DFT results

Crystal, Symmetry, Method, C45 [GPa], C46 [GPa], C56 [GPa]
Rb7NaZn2O6, "P-1, No. 2", r2SCAN, 1.2, -0.5, 0.7